{"formula": "Mg₂Ta₂Mo₃N₈", "sg": "Cmc2₁", "xc": "DFT-PBEsol", "unit cell volume [Å³]": 615.0, "number of formula units Z": 4}